DFT results

| crystal | space group | case | functional | computed band gap [eV] | measured |
|---|---|---|---|---|---|
| Cs2LiMnH6 | P-3m1 | - | HSE06 hybrid DFT | 2.75 | - |
| Ni₂Th₂Ca | P6₃/mmc, #194 | - | r2SCAN+rVV10 | 0.00 | - |
| MoWO₆ | P4mm, #99 | at 9 GPa | HSE06@PBE | 1.84 | - |
| TeS7 | Cm | - | r2SCAN meta-GGA | 2.26 | - |
| InNaI₂ | R3̄m, #166 | - | r2SCAN+rVV10 | 2.28 | - |
| As | Cmmm, #65 | - | DFT (PBE) | 0.00 | As (amorphous): band gap 1.18 eV (300 K) |
| Na3TlF6 | P-31c | - | HSE06 hybrid DFT | 5.60 | - |
| TlAgI₂ | I4/mcm, #140 | - | HSE06 hybrid DFT | 2.19 | - |